{"compound": "Nb6Si5", "space_group": "Ccce, no. 68", "method": "r²SCAN", "cell volume (Z = 4) [Å³]": 728.6}